DFT results

r²SCAN gives TlAg2CaF8 (P2/m) a unit-cell volume (Z = 1) of 164.6 Å³ and a volume per atom of 13.72 Å³.
rigid-ion Morse (force field) predicts that Ba2SrSn3O9 (P-3m1) has a unit-cell volume of 207.8 Å³ and a number of atoms in the cell of 15.